compound & space group & system & theory & remark & result \\
\hline
Ni6Sb & P4/mmm & Cu substituting for Ni (site 2 of 3), 1 in 24 & optB86b-vdW & - & density of states within about 0.4 eV of the Fermi level 1.360 states/eV per atom; spin polarisation near the Fermi level -24.72 %; net spin moment of the cell 5.766 μB; largest spin moment on one atom 0.507 μB \\
AuAg$_2$SiSe$_4$ & I-42m & Sb dopant on a Si site (SbSi), on 1 of 4 sublattice sites & DFT-PBEsol & - & density of states within about 0.4 eV of the Fermi level 0.438 states/eV per atom \\
Pt2Pd & I4/mmm & - & DFT-r2SCAN & - & density of states within about 0.4 eV of the Fermi level 1.477 states/eV per atom \\
AgInS$_2$ (silver indium sulfide) & R3m & - & DFT-HSE06 & - & density of states within about 0.4 eV of the Fermi level 0.090 states/eV per atom \\
Fe$_2$Si (diiron silicide) & P-62m & - & WC & - & density of states within about 0.4 eV of the Fermi level 0.749 states/eV per atom; spin polarisation near the Fermi level -54.53 %; largest spin moment on one atom 2.194 μB \\
Ca$_2$Ir$_2$GaAl & C2/c & Ag dopant on an Ir site (AgIr), on 1 of 8 sublattice sites & r²SCAN+SOC & - & density of states within about 0.4 eV of the Fermi level 0.419 states/eV per atom \\
HfTi$_3$Ge$_2$Si$_6$ & C2 & Al dopant on a Ge site (AlGe) (10-fold site), on 1 of 6 sublattice sites & HISS & - & density of states within about 0.4 eV of the Fermi level 0.278 states/eV per atom \\
Hf8Al4CN3 & P-3m1 & neutral Hf vacancy (site 4 of 4), 48-atom cell & DFT-HSE06 & - & density of states within about 0.4 eV of the Fermi level 0.274 states/eV per atom \\
VMnFeMg & F-43m & - & PBEsol+SOC & doubtful & density of states within about 0.4 eV of the Fermi level 1.026 states/eV per atom; largest spin moment on one atom 3.002 μB; largest orbital moment on one atom, in size 0.082 μB \\
HfMo$_2$PtS$_8$ & C2/m & - & DFT-r2SCAN & - & density of states within about 0.4 eV of the Fermi level 0.495 states/eV per atom; shear modulus (Hill average) 29.44 GPa; Young's modulus (Hill average) 73.98 GPa; Poisson's ratio (Hill average) 0.257; longitudinal speed of sound in a polycrystal 4.002 km/s; transverse speed of sound in a polycrystal 2.290 km/s \\
Zr$_3$Ti$_6$C$_2$N & C2/m & - & DFT-HSE06 & - & density of states within about 0.4 eV of the Fermi level 0.543 states/eV per atom; highest zone-centre vibration of the computed cell 649.1 cm⁻¹; energy of mixing from ZrTi2N and ZrTi2C in the Cmmm structure -0.491 meV/atom \\
Zr$_4$TaAl & Amm2 & - & r²SCAN+rVV10 & - & density of states within about 0.4 eV of the Fermi level 0.984 states/eV per atom \\